DFT results

| compound | space group | system | method | surface energy per unit area [J/m^2] |
|---|---|---|---|---|
| sodium bismuth titanate | R3, #146 | (01-12) slab | DFT-r2SCAN | 0.90 |